Computed values

compound; symmetry; functional; resistivity ρ at 300 K [uOhm cm]; experiment
WC-type NbN; P6̄m2; DFT (PBEsol); 30; NbN (phase not stated): resistivity 78 μΩ cm